TiFeO3 (space group Amm2) by BLYP (remark: another spin order may be lower) -> total spin moment 4.00 μB/formula unit